DFT results

MACE-MPA-0 (machine-learned potential) run on Bi2O3 (P42/mcm) finished: unit-cell volume (Z = 2) = 177.3 Å³, volume per atom = 17.73 Å³
r2SCAN run on Hg2ZrF8 (I-42m) finished: unit-cell volume (Z = 2) = 312.4 Å³
PBE run on KOs₂O₆ (P6₃/mmc) finished: cell volume V (18 atoms) = 260.5 Å³, volume per atom = 14.47 Å³
LDA run on CoPtGeSi (Pmc2₁) finished: cell volume = 107.0 Å³, number of formula units Z = 2
r2SCAN+rVV10 run on ScAl₄Bi₄ (P4/mmm) finished: cell volume V = 227.5 Å³, number of atoms in the cell = 9
PBEsol run on Ti₅Pd₃ (P4/mmm) finished: unit cell volume = 123.6 Å³, number of formula units Z = 1
PBE run on V₃Ga₂C (P4₁32) finished: volume of the conventional unit cell = 294.5 Å³, number of atoms in the cell = 24
PBE run on AlGa₃P₂As₂ (Fmm2) finished: cell volume = 711.0 Å³, number of formula units Z = 4